DFT results

According to DFT-r2SCAN, Li6WN4 (space group P42/nmc) has an E$_{form}$ of -0.91 eV/atom.
According to DFT-r2SCAN, InTi$_{4}$PN$_{2}$ (space group No. 187) has a titanium 3d density of states at the Fermi energy per eV per titanium atom of 0.71, an indium 5s density of states at the Fermi energy per eV per indium atom of 0.007, an indium 5p density of states at the Fermi energy per eV per indium atom of 0.13, a phosphorus 3p density of states at the Fermi energy per eV per phosphorus atom of 0.079 and a nitrogen 2p density of states at the Fermi energy per eV per nitrogen atom of 0.031.
At the DFT-HSE06 level, CuPbRbCl$_{6}$ (space group No. 5) shows a calculated band gap of 0.93 eV.
At the DFT-r2SCAN level, the (100) surface of TbCu4Al8 (space group I4/mmm) (ending in half a plane of Al over Al and 4 Cu) shows a WF of 4.49 eV.
At the EAM (force field) level, Ag$_{3}$Au$_{2}$Mg$_{2}$ (space group No. 12) shows a G$_{H}$ of 21.39 GPa, a Hill-averaged Young's modulus of 59.16 GPa, a ν (Hill average) of 0.383, a polycrystalline longitudinal sound velocity of 3.357 km s⁻¹, a S-wave velocity of the polycrystalline material of 1.462 km s⁻¹ and a Debye characteristic temperature from elastic data of 187.0 K.
At the r2SCAN + spin-orbit coupling level, CrMnTlI$_{6}$ (space group No. 149) shows a chromium orbital moment m$_{orb}$ for S ∥ c of 0.055 μB and an orbital moment μ$_{L}$ of Cr with magnetisation parallel to [1 $\bar{1}$ 0] of 0.055 μB.
At the r2SCAN+rVV10 level, the trigonal PtTe$_{2}$(0001)/hexagonal NbN(10$\bar{1}$0) interface shows a work of separation of 0.50 J m-2, a shortest nearest-neighbour distance across the interface of 2.95 Å and a V$_{CPD}$ of -1.07 eV.
At the DFT-HSE06 level, Nb5Ir (space group Cmmm) (remark: without LO-TO splitting) shows a highest optical phonon frequency at Γ of 259 cm^-1.
According to optB86b-vdW, BeCd2O3 (space group Imm2) has a volume of 12.6 Å³/atom.
According to DFT-r2SCAN, CuPd$_{6}$V$_{2}$ (space group No. 69) has an electronic DOS at the Fermi energy of 0.61 per eV per atom.
At the DFT-PBEsol level, CdPb2Zn2Se5 (space group R3m) (on the lattice of CdHg2Zn2Se5) shows a calculated minimum direct band gap of 0.970 eV.
At the r2SCAN shifted to the HSE06 gap level, SrHAsO$_{4}$·H$_{2}$O (space group No. 61) shows a photon energy hν at the 1 per micron onset of direct absorption of 6.47 eV, a calculated excess of the optical onset over the energy gap of 0.31 eV, a photon energy hν at the 10 per micron onset of direct absorption of 7.14 eV, an α$_{direct}$ at λ = 589 nm of 0.00 per μm and a theoretical maximum power conversion efficiency of a 0.5 μm thick solar cell from direct absorption of 0.0 %.
At the DFT-r2SCAN level, Ga$_{4}$ZnMg (space group No. 47) shows a Drude plasma frequency of 9.72 eV, a √⟨v_F²⟩ of 13.7 ×10⁵ m/s, a resistivity–mean free path product (ρλ) of 7.42 ×10⁻¹⁶ Ω m², a min. plasma freq. of 9.26 eV, a maximum plasma frequency of 10.31 eV and a ρλ along the most favorable axis of 6.81 ×10⁻¹⁶ Ω m².
At the r2SCAN+rVV10 level, NaYSn2Br8 (space group P2/m) shows a closest Y–Br contact distance of 2.78 Å, a closest Sn–Br contact distance of 2.85 Å and a closest Na–Br contact distance of 2.91 Å.
According to BEEF-vdW, CdSc2CSn (space group P4/mmm) has a volume of 19.2 Å³/atom.
At the DFT-r2SCAN level, NdAg₂Si₂ (space group I4/mmm, #139) shows a ρλ product along the least favorable axis of 21.3 ×10⁻¹⁶ Ω m².